First-principles data

We ran GGA-PBEsol on Co₄PtMn (No. 65) and found that its volume of the unit cell (Z = 2) is 139.2 Å³.
When NbOsAs (F-43m) is calculated with GAM, the volume of the unit cell is 213.1 Å³ and the number of formula units Z is 4.
When AlRbS₂ (No. 40) is calculated with SG4, the volume of the unit cell (16 atoms) is 503.3 Å³.
We ran WC on VAuS₂ (No. 166) and found that its volume of the unit cell (hexagonal axes) is 196.6 Å³ and its number of formula units Z is 3.
We ran r2SCAN+rVV10 on TaRbOF₄ (No. 12) and found that its volume of the unit cell (Z = 2) is 214.6 Å³.
When Pd (Fm-3m) is calculated with GGA-PBEsol, the volume of the unit cell (4 atoms) is 57.79 Å³ and the volume per atom is 14.45 Å³.
When Cs2ThCl4Br2 (C2/m) is calculated with r2SCAN meta-GGA, the volume of the unit cell (Z = 2) is 651.6 Å³.
We ran r2SCAN meta-GGA on TaTiO₃N (No. 19) and found that its volume of the unit cell is 236.4 Å³ and its number of formula units Z is 4.
We ran GGA-PBEsol on Sn₄NbSc (No. 97) and found that its volume of the unit cell is 275.0 Å³, its number of atoms in the cell is 12 and its volume per atom is 22.91 Å³.
When RhHgTlI₆ (No. 149) is calculated with r2SCAN meta-GGA, the volume of the unit cell (Z = 1) is 358.7 Å³.
We ran GFN1-xTB (tight binding) on ordered AlP₀.₅As₀.₅ (No. 160) and found that its volume of the unit cell (hexagonal axes) is 257.4 Å³, its number of atoms in the cell is 12 and its volume per atom is 21.45 Å³.
When GeCr2VSe4S2 (P1) is calculated with GGA-PBEsol, the volume of the unit cell (Z = 1) is 188.8 Å³.